Computed values

At the DFT (r2SCAN) level, Ga4ZnFeSc (P4/mmm, no. 123) shows a magnetic moment of 0.00 Bohr magnetons per atom.